HLE17 gives CaSbO3 (space group No. 148) an onset of strong absorption (10 per μm) of 2.441 eV, a reflectance at 589 nm of 19.73 %, a refractive index at 589 nm of 2.598, an extinction coefficient at 589 nm of 0.002, a refractive index at 193 nm of 2.072 and an extinction coefficient at 193 nm of 1.039.